Simulation summary

orthorhombic SrAgSn3 intermetallic (Cmcm)
functional: DFT-r2SCAN
wavelength (dip in reflectance): 630 nm
reflectance (dip in reflectance): 54 %

non-crystalline Sn0.73W0.19In0.08O2.15
functional: r2SCAN+rVV10
remark: a learned potential made the glass
density: 6.37 g/cm³